Computed values

Compound & Space group & Theory & dip position in the reflection spectrum [nm] & R at the reflectance dip [%] \\
\hline
Zr5TaRh6 & C2/m & DFT (r2SCAN) & 410 & 45 \\
Sc2AlSi & Amm2 & DFT (r2SCAN) & 570 & 43 \\
Cu2NiAl & P4/mmm & DFT (r2SCAN) & 580 & 50 \\
ZrNb2Si & Cmcm & DFT (r2SCAN) & 440 & 46 \\
Sc3Cu6Ga5 & Immm & DFT (r2SCAN) & 390 & 43 \\
La2Pd3 & Cmce & DFT (r2SCAN) & 520 & 44 \\
ZrCoPdAl & F-43m & DFT (r2SCAN) & 670 & 45 \\
InHfS2 & P3m1 & r2SCAN+rVV10 & 550 & 21 \\
La2B3C2 & P2/m & DFT (r2SCAN) & 650 & 42 \\
La5Ru2Pd & I4/mcm & DFT (r2SCAN) & 410 & 53 \\
YAg3Ni4O12 & Im-3 & r2SCAN+U & 660 & 28 \\
Au3Sb & Pm-3m & DFT (r2SCAN) & 560 & 64 \\
HfNbMoIr & F-43m & DFT (r2SCAN) & 600 & 56 \\
Cs2In7Bi & P-4m2 & DFT (r2SCAN) & 440 & 48 \\
SrSb & P63/mmc & r2SCAN+rVV10 & 640 & 32 \\
Zr2TiAuC & P4/mmm & DFT (r2SCAN) & 610 & 47 \\
CaNi2Cu3 & P6/mmm & DFT (r2SCAN) & 540 & 49 \\
Y2RhIrGe2 & Pmc21 & DFT (r2SCAN) & 630 & 40 \\
Sc3Pd5Zn & P63/mcm & DFT (r2SCAN) & 480 & 40 \\
LaYAsS & R3m & r2SCAN+rVV10 & 730 & 4 \\
Ca3Pd4Ga4 & I-43m & DFT (r2SCAN) & 510 & 41 \\
Ca2Ni3ZnGe4 & P-4m2 & DFT (r2SCAN) & 410 & 33 \\
BaPdZn & P-6m2 & DFT (r2SCAN) & 430 & 40 \\
La5AuGa4Al15 & I4mm & DFT (r2SCAN) & 470 & 56 \\